- PtWS2Te2 (No. 156): LDA unit-cell volume (Z = 1) 122.8 Å³, volume per atom 20.47 Å³
- InSb (No. 136): HSE06 unit-cell volume 296.3 Å³, number of atoms in the cell 8, volume per atom 37.04 Å³
- Pd7Co (I4/mmm): PBEsol (remark: not the ground state) unit-cell volume (Z = 2) 226.4 Å³, volume per atom 14.15 Å³
- RbAuI3 (No. 12): r2SCAN+rVV10 unit-cell volume (Z = 4) 794.8 Å³, volume per atom 39.74 Å³
- 2H-ZnS: vdW-DF-cx unit-cell volume (4 atoms) 77.76 Å³
- TaSnS3Se (No. 26): r2SCAN+rVV10 unit-cell volume (Z = 2) 275.6 Å³
- NaCuF4 (No. 36): r²SCAN unit-cell volume (Z = 4) 295.2 Å³, volume per atom 12.30 Å³
- Rh2Pt3 (No. 139): r²SCAN unit-cell volume (Z = 2) 147.2 Å³
- Mo2As3 (No. 12): PBEsol unit-cell volume 338.6 Å³, number of formula units Z 4, volume per atom 16.93 Å³
- IrPd3Cu4 (No. 123): PBEsol unit-cell volume 103.7 Å³, number of atoms in the cell 8
- TaMoW2 (No. 123): MACE-MPA-0 (machine-learned potential) unit-cell volume (Z = 1) 65.46 Å³
- CsRb2ReO4 (P-421m): vdW-DF2 unit-cell volume (16 atoms) 373.8 Å³
- ScGaBiAlO6 (No. 146): PBE unit-cell volume (hexagonal axes, 30 atoms) 337.6 Å³, volume per atom 11.25 Å³
- brannerite-type MgV2O6: r²SCAN unit-cell volume (Z = 2) 202.3 Å³
- YAlF6 (No. 225): r²SCAN unit-cell volume 502.4 Å³, number of formula units Z 4
- C9H14O5 (No. 4): r2SCAN+rVV10 unit-cell volume (56 atoms) 469.3 Å³
- CS2 (No. 136): r2SCAN+D3(BJ) unit-cell volume (Z = 2) 161.5 Å³
- TlPbCo2Cl8 (No. 148): r2SCAN+U+rVV10 unit-cell volume (hexagonal axes) 944.3 Å³, number of atoms in the cell 36
- MgCdAlGa3S8 (No. 160): PBEsol unit-cell volume (hexagonal axes, 42 atoms) 817.6 Å³
- HgSc4As4S (No. 160): HISS unit-cell volume (hexagonal axes, 30 atoms) 834.9 Å³, volume per atom 27.83 Å³
- tiemannite (HgSe): r2SCAN+rVV10 unit-cell volume 232.1 Å³, number of atoms in the cell 8
- FeNi2O4 (Fd-3m): PBE (remark: doubtful) unit-cell volume (Z = 8) 535.7 Å³
- GeBi2S2Te2 (Imm2): PBE unit-cell volume (Z = 2) 475.6 Å³
- YMg3Rh8 (No. 160): r²SCAN unit-cell volume (hexagonal axes, Z = 3) 586.4 Å³
- Y6As5Bi (No. 12): r²SCAN unit-cell volume 619.0 Å³, number of formula units Z 2
- NaZnSb (No. 129): r²SCAN unit-cell volume (Z = 2) 145.4 Å³, volume per atom 24.24 Å³
- V2SiO5 (No. 2): HSE06 unit-cell volume (32 atoms) 332.5 Å³
- Cs2MnF5 (No. 123): PET-OMat-S (machine-learned potential) (remark: not the ground state) unit-cell volume 183.3 Å³, number of atoms in the cell 8
- MgZn4S5 (Imm2): r²SCAN unit-cell volume 403.3 Å³, number of formula units Z 2
- spinel CuCr2Se4: SevenNet-l3i5 (machine-learned potential) unit-cell volume 1126 Å³, number of atoms in the cell 56, volume per atom 20.10 Å³
- V2O5 (No. 85): r2SCAN+D4 unit-cell volume (14 atoms) 171.9 Å³
- InCoS2 (No. 166): PBEsol unit-cell volume (hexagonal axes, Z = 3) 218.3 Å³